Computed values

calcite-type indium borate was studied in LDA, where its volume of the conventional unit cell (hexagonal axes) equals 309.2 Å³ and its number of atoms in the cell equals 30.
Within PBE+U, Mg3NiCr8O16 (Cm) is found to have a volume of the conventional unit cell (Z = 2) of 607.0 Å³.
rhombohedral CdPb4Se3Te2 (R-3m) was studied in PET-OMat-S (machine-learned potential), where its volume of the conventional unit cell (hexagonal axes, 30 atoms) equals 921.2 Å³.
tetragonal barium tungstate was studied in r²SCAN, where its volume of the conventional unit cell (Z = 4) equals 404.6 Å³.
Within PET-OMat-S (machine-learned potential), triclinic N2Nb3P4Ta3 (P1) is found to have a volume of the conventional unit cell of 173.8 Å³, a number of atoms in the cell of 12 and a volume per atom of 14.48 Å³.
Within r2SCANh, rhombohedral P2SeZn4 (R-3m) is found to have a volume of the conventional unit cell (hexagonal axes, 21 atoms) of 429.2 Å³.
Within PBE, tetragonal BST50 (I4mm) is found to have a volume of the conventional unit cell (20 atoms) of 258.2 Å³.
cubic BaBi4La3 (Pm-3m) was studied in r²SCAN, where its volume of the conventional unit cell equals 309.6 Å³ and its number of formula units Z equals 1.
Ru3IrO8 (Immm) was studied in r²SCAN, where its volume of the conventional unit cell equals 252.0 Å³ and its number of formula units Z equals 2.
Within r²SCAN, tetragonal Cl4FeLi (I-4) is found to have a volume of the conventional unit cell (12 atoms) of 321.9 Å³.
monoclinic BrI2Sc (C2/m) was studied in LDA, where its volume of the conventional unit cell equals 518.9 Å³, its number of formula units Z equals 4 and its volume per atom equals 32.43 Å³.
Within r²SCAN, Pt2Zn4AlSi (P-6m2) is found to have a volume of the conventional unit cell (8 atoms) of 121.8 Å³.
Ca2Al2SiO7 (P-421m) was studied in r²SCAN, where its volume of the conventional unit cell (Z = 2) equals 296.2 Å³ and its volume per atom equals 12.34 Å³.
Within r²SCAN, orthorhombic Sc4Si3 (Pmc21) is found to have a volume of the conventional unit cell of 1070 Å³ and a number of atoms in the cell of 56.
Sc3Bi2Te (Cmcm) was studied in r2SCAN+rVV10, where its volume of the conventional unit cell (Z = 4) equals 640.3 Å³.
Within SevenNet-l3i5 (machine-learned potential), monoclinic Si11Sn (Cm) is found to have a volume of the conventional unit cell of 515.8 Å³ and a number of atoms in the cell of 24.
Within r2SCANh, brunogeierite (iron orthogermanate) is found to have a volume of the conventional unit cell of 589.7 Å³, a number of atoms in the cell of 56 and a volume per atom of 10.53 Å³.
Within MACE-MPA-0 (machine-learned potential), orthorhombic CaO6SrTiZr (Pmm2) is found to have a volume of the conventional unit cell of 138.8 Å³, a number of atoms in the cell of 10 and a volume per atom of 13.88 Å³.
triclinic AsN2O2Sb (P1) was studied in MACE-MPA-0 (machine-learned potential), where its volume of the conventional unit cell (Z = 1) equals 118.0 Å³.
NiAl2 (P-3m1) was studied in r²SCAN, where its volume of the conventional unit cell (Z = 1) equals 40.43 Å³.
Within PBE, PbSiC2 (P3m1) is found to have a volume of the conventional unit cell of 57.38 Å³ and a number of atoms in the cell of 4.
Within r²SCAN, Pb6GeO8 (F-43m) is found to have a volume of the conventional unit cell of 1265 Å³ and a number of atoms in the cell of 60.
Within MACE-MPA-0 (machine-learned potential), CaCu4SbAs (Cmmm) is found to have a volume of the conventional unit cell (28 atoms) of 482.8 Å³.
tetragonal CaGe2IrRu (I-4m2) was studied in r²SCAN, where its volume of the conventional unit cell (10 atoms) equals 179.9 Å³ and its volume per atom equals 17.99 Å³.
orthorhombic Al2As3GaInP (Amm2) was studied in MACE-MPA-0 (machine-learned potential), where its volume of the conventional unit cell equals 387.7 Å³, its number of atoms in the cell equals 16 and its volume per atom equals 24.23 Å³.
Within rigid-ion Morse (force field), MgCaO2 (R-3m) is found to have a volume of the conventional unit cell (hexagonal axes, Z = 3) of 138.5 Å³ and a volume per atom of 11.54 Å³.
Within r²SCAN, NaPdPS4 (I4/mcm) is found to have a volume of the conventional unit cell of 667.7 Å³ and a number of atoms in the cell of 28.
tetragonal tungsten monoboride was studied in HISS, where its volume of the conventional unit cell (16 atoms) equals 162.5 Å³ and its volume per atom equals 10.16 Å³.
rhombohedral O2ScTa (R3m) was studied in OFR2, where its volume of the conventional unit cell (hexagonal axes) equals 134.3 Å³, its number of atoms in the cell equals 12 and its volume per atom equals 11.20 Å³.
Within optB86b-vdW, hexagonal lanthanum bromide is found to have a volume of the conventional unit cell (8 atoms) of 245.0 Å³ and a volume per atom of 30.63 Å³.
orthorhombic AsNi4Y (Cmmm) was studied in r²SCAN, where its volume of the conventional unit cell (12 atoms) equals 164.4 Å³.
D0c AlPt3 was studied in EAM (force field) (remark: doubtful), where its volume of the conventional unit cell equals 240.2 Å³ and its number of atoms in the cell equals 16.